DFT (r2SCAN) gives a neutral Pd vacancy (next to 6 Pd and 8 Sc) in MgSc2Pd3 (P4/mmm) (24-atom cell, from the pure elements) an E_form of 2.2 eV.

r2SCAN+D3(BJ) gives a neutral zirconium-on-tellurium antisite (site 4 of 7) in trigonal Zr₃HfSTe₇ (P3m1) (48-atom supercell, referenced to the pure elements) (remark: doubtful: it includes the strain energy of another functional's geometry) an E_form of 3.4 eV.